Crystal & Space group & Functional & Remark & Energy relative to the composition-weighted average of In$_{2}$AlPSb$_{2}$ and In$_{2}$GaPSb$_{2}$ in their Cm forms [meV atom⁻¹] \\
\hline
In$_{4}$AlGaP$_{2}$Sb$_{4}$ & P1 & MS2 & doubtful: it includes the strain energy of another functional's geometry & 0.317 \\